DFT results

At the r2SCAN+rVV10 level, PbSnSr2O6 (Cm, monoclinic) shows a mixing enthalpy with respect to C2/m SrSnO3 and C2/m SrPbO3 of 2.773 meV per atom.